{"formula": "Si", "case": "Al-Cr pair (Al_{Si}–Cr_{i})", "xc": "HSE06", "remark": "shallow levels aren't counted", "upper limit of the stable charge-state range [e]": 1, "min. stable charge state [e]": 0}